DFT results

1. TaTi$_{5}$C$_{4}$ (space group P3m1, No. 156): r²SCAN+D3(BJ)-ATM cell volume 123.1 Å³, number of formula units Z 1
2. CaZnBi$_{2}$ (space group I4/mmm, No. 139): r²SCAN+rVV10 cell volume (16 atoms) 433.6 Å³, volume per atom 27.10 Å³
3. sodium yttrium sulfide (NaYS$_{2}$) (space group R-3m, No. 166): PBEsol cell volume (hexagonal axes, Z = 3) 264.7 Å³
4. ZrTaC2 (space group R-3m): PET-MAD-S 1.6 (machine-learned potential) cell volume (hexagonal axes) 144.6 Å³, number of atoms in the cell 12